DFT results

Ni2Pt3Ti5Ge5 (C2, monoclinic), Ga(Ge) (site 1 of 3), on 1 of 10 sublattice sites | HSE | computed largest gap near E_F 0.905 eV | computed occupied-unoccupied gap 0.000 eV
chalcopyrite CdSnP2 (I-42d), Lu substituting for Sn, 1 in 8 | HSE | computed largest gap near E_F 1.405 eV | computed occupied-unoccupied gap 0.000 eV [experiment: undoped CdSnP2 (chalcopyrite, I-42d): band gap 1.17 eV]
Na2TiF6 (P-31m) | SOGGA | computed largest gap near E_F 4.986 eV | computed occupied-unoccupied gap 4.986 eV
rhombohedral perovskite AlLaO3, substitutional vanadium on the La site, on 1 of 8 sublattice sites | HSE (remark: doubtful) | computed largest gap near E_F 4.231 eV [experiment: undoped AlLaO3 (perovskite, R-3c): band gap 5.6 eV]
Te (P3121) | HSE | computed largest gap near E_F 0.852 eV | computed occupied-unoccupied gap 0.852 eV [experiment: band gap 0.33 eV (298 K)]
InNa3Cl6 (P-31c, trigonal) | r²SCAN+D3(BJ) | computed largest gap near E_F 4.584 eV | computed occupied-unoccupied gap 4.584 eV
ordered MgS0.25Te0.75 (Pmm2, orthorhombic), neutral Va(S), 32-atom simulation cell | vdW-DF | computed largest gap near E_F 1.624 eV | computed occupied-unoccupied gap 1.624 eV
CuLaSe2 (P2_1/c, monoclinic), P(Se) (3-fold site), on 1 of 16 sublattice sites | HSE | computed largest gap near E_F 1.147 eV | computed occupied-unoccupied gap 0.146 eV | highest spin moment of any atom 0.235 μ_B